Simulation summary

compound & symmetry & case & method & remark & result \\
\hline
calcium vanadium iodide CaVI$_4$ & P2/m, No. 10 & - & PET-OMat-S+D3(BJ) (machine-learned potential) & without LO-TO splitting & top zone-centre optical mode 216 cm⁻¹ \\
Al$_2$Ca$_2$GePd$_2$Si & Pm, No. 6 & 1/1 superlattice & r2SCAN & - & theoretical density 4.488 g cm⁻³; mean nearest-neighbour (NN) spacing 2.633 Å; unit-cell parameter a 5.819 Å; unit-cell edge length b 4.259 Å; unit cell dimension c 7.214 Å; lattice angle β of the conventional cell 112.1 ° \\
AgFSrTe & P4/nmm, No. 129 & holes in the valence band & r2SCAN + spin-orbit coupling & - & maximum S²σ/τ at room temperature 5.3 ×10¹⁰ W/(m K² s); maximum S²σ/τ at 600 K 18 ×10¹⁰ W/(m K² s); maximum S²σ/τ at 900 K 34 ×10¹⁰ W/(m K² s) \\
Na6VBr8 & Fm-3m & - & HSE06 & - & calculated E$_g$ 4.13 eV \\